{"compound": "orthorhombic AgCoCu2", "space_group": "Pmmm, no. 47", "method": "MACE-MPA-0 (machine-learned potential)", "unit-cell volume (4 atoms) [Å³]": 53.20}
{"compound": "MoCu3RuNi3", "space_group": "Pmm2", "method": "DFT-PBEsol", "cell volume V [Å³]": 94.66, "number of atoms in the cell": 8}
{"compound": "triclinic KSnSO4F", "space_group": "P-1, no. 2", "method": "DFT (r2SCAN)", "cell volume [Å³]": 266.2, "number of atoms in the cell": 16}
{"compound": "Ta2VSi2", "space_group": "P4/mbm", "method": "DFT-PBEsol", "unit-cell volume (10 atoms) [Å³]": 146.7}
{"compound": "tetragonal CoZnO2", "space_group": "I-42d, no. 122", "method": "r2SCAN+U", "conventional cell volume (16 atoms) [Å³]": 190.4}
{"compound": "monoclinic AcSm2K3Se6", "space_group": "C2/m, no. 12", "method": "r2SCAN+rVV10", "cell volume V (Z = 2) [Å³]": 746.2}
{"compound": "tetragonal PtCs2I2Cl4", "space_group": "I4/mmm, no. 139", "method": "DFT-PBE", "unit-cell volume [Å³]": 664.0, "number of formula units Z": 2, "volume per atom [Å³]": 36.89}
{"compound": "monoclinic Mn4Sc4SiGe3", "space_group": "Pm, no. 6", "method": "hybrid DFT (HSE06)", "remark": "not the ground state", "unit-cell volume [Å³]": 216.3, "number of formula units Z": 1}
{"compound": "tetragonal IrCs2Cl2Br4", "space_group": "I4/mmm, no. 139", "method": "DFT-PBEsol", "volume of the unit cell [Å³]": 565.2, "number of atoms in the cell": 18}
{"compound": "tetragonal gallium tantalate", "space_group": "I41md, no. 109", "method": "DFT-PBEsol", "unit cell volume (Z = 4) [Å³]": 260.8}
{"compound": "cubic inverse perovskite Ca3SiO", "method": "DFT (r2SCAN)", "cell volume [Å³]": 104.3, "number of atoms in the cell": 5}
{"compound": "monoclinic YYbO4", "space_group": "Cm, no. 8", "method": "DFT-PBEsol", "unit cell volume (Z = 2) [Å³]": 146.9, "volume per atom [Å³]": 12.24}
{"compound": "monoclinic Cr2LiO4", "space_group": "P2/m, no. 10", "method": "DFT (r2SCAN)", "volume of the unit cell (Z = 1) [Å³]": 61.74, "volume per atom [Å³]": 8.820}
{"compound": "tetragonal BVO4", "space_group": "I41/amd, no. 141", "method": "DFT-PBEsol", "unit cell volume (24 atoms) [Å³]": 189.9, "volume per atom [Å³]": 7.913}
{"compound": "Mo2N3", "space_group": "Cm", "method": "DFT-PBEsol", "unit-cell volume [Å³]": 212.6, "number of atoms in the cell": 20}
{"compound": "cubic silver oxide", "space_group": "Pn-3m, no. 224", "method": "DFT-PBEsol", "conventional cell volume (6 atoms) [Å³]": 104.0}
{"compound": "monoclinic Hg2Mg2Se3S", "space_group": "Pm, no. 6", "method": "SevenNet-0 (machine-learned potential)", "unit cell volume [Å³]": 223.7, "number of formula units Z": 1}
{"compound": "orthorhombic ZnRh2YCa", "space_group": "Imm2, no. 44", "method": "DFT (r2SCAN)", "unit-cell volume [Å³]": 198.1, "number of atoms in the cell": 10}
{"compound": "rhombohedral CdPd2La", "space_group": "R-3m, no. 166", "method": "optB86b-vdW", "unit cell volume (hexagonal axes, 12 atoms) [Å³]": 260.9}
{"compound": "tetragonal MoNbSr2O6", "space_group": "I4/m, no. 87", "method": "r2SCAN+rVV10", "unit-cell volume [Å³]": 257.2, "number of formula units Z": 2}
{"compound": "RuAl2", "space_group": "P4/mmm", "method": "DFT (r2SCAN)", "volume of the conventional unit cell [Å³]": 49.98, "number of formula units Z": 1, "volume per atom [Å³]": 16.66}
{"compound": "trigonal Cd6SSe4Te", "space_group": "P3m1, no. 156", "method": "PET-OMat-S (machine-learned potential)", "conventional cell volume (Z = 1) [Å³]": 288.5}
{"compound": "Na3Ti8O16", "space_group": "Pm", "method": "DFT (r2SCAN)", "volume of the unit cell (27 atoms) [Å³]": 289.7, "volume per atom [Å³]": 10.73}
{"compound": "tetragonal tantalum monosulfide", "space_group": "I41md, no. 109", "method": "DFT (r2SCAN)", "cell volume V [Å³]": 122.9, "number of atoms in the cell": 8}
{"compound": "rhombohedral Nb2LiNaO6", "space_group": "R3, no. 146", "method": "PET-OMat-S (machine-learned potential)", "volume of the unit cell (hexagonal axes) [Å³]": 359.2, "number of formula units Z": 3, "volume per atom [Å³]": 11.97}
{"compound": "monoclinic Ni5Al6O24As4", "space_group": "C2/m, no. 12", "method": "r2SCAN+U", "unit cell volume [Å³]": 783.1, "number of atoms in the cell": 78, "volume per atom [Å³]": 10.04}
{"compound": "CaCsSCl", "space_group": "R3m", "method": "DFT (LDA)", "unit cell volume (hexagonal axes, Z = 3) [Å³]": 340.5}
{"compound": "tetragonal TaGdNaKO5", "space_group": "P4/nmm, no. 129", "method": "DFT (r2SCAN)", "unit cell volume [Å³]": 263.7, "number of formula units Z": 2}
{"compound": "trigonal CdHgSTe", "space_group": "P3m1, no. 156", "method": "MACE-MPA-0 (machine-learned potential)", "unit cell volume (4 atoms) [Å³]": 127.7}
{"compound": "monoclinic BiScSb2S3Te3", "space_group": "Pm, no. 6", "method": "rev-vdW-DF2", "volume of the conventional unit cell [Å³]": 286.2, "number of atoms in the cell": 10}
{"compound": "hexagonal NbSnS2", "space_group": "P63/mmc, no. 194", "method": "DFT (r2SCAN)", "cell volume V [Å³]": 168.9, "number of atoms in the cell": 8}
{"compound": "YbNiAl", "space_group": "P-62m", "method": "DFT-PBEsol", "unit cell volume [Å³]": 154.3, "number of atoms in the cell": 9, "volume per atom [Å³]": 17.14}